formula, space group, system, functional, remark, result
Ni0.75Zn0.25O, No. 225, statistically disordered mixed crystal, r²SCAN+U, -, average volume per atom 9 A^3/atom
cubic AuPd, No. 221, "(1,1) superlattice", DFT (r2SCAN), -, average volume per atom 16 A^3/atom
Al4SnO7, Pmn21, -, DFT (r2SCAN), -, static εr 7
orthorhombic Br6SrTh, No. 51, Br self-interstitial, r²SCAN+rVV10 with HSE06 band edges, -, trap level Et − Ev (+1/0) 1.76 eV; trap depth Ec − Et (+1/0) 2.05 eV; trap level Et − Ev (0/−1) 2.20 eV; trap depth Ec − Et (0/−1) 1.61 eV
orthorhombic Ga5In, No. 71, -, DFT (r2SCAN), -, Ga–Ga nearest-neighbor distance 2.60 Å; first-neighbor distance r(In–Ga) 3.11 Å
trigonal CuMn2O6, No. 162, -, r²SCAN+U+rVV10, -, bare intraband plasma frequency ħω_p 2.32 eV; minimum Drude plasma frequency over polarization directions 1.79 eV; lowest-energy plasmon 9.22 eV; fraction of incident sunlight absorbed by an opaque specimen 69 %; daylight transmittance of a 10 nm film 55 %; width of the energy range where the principal components of Re ε differ in sign 0.00 eV
orthorhombic CaIr2Zn3, No. 63, -, DFT (r2SCAN), -, formation energy from the elements -0.4 eV atom⁻¹
Au (110)/ilmenite-type CaSnO3 (01-12), -, -, r²SCAN+rVV10, this method failed a lab check: work of separation, interface separation energy 1.07 J/m²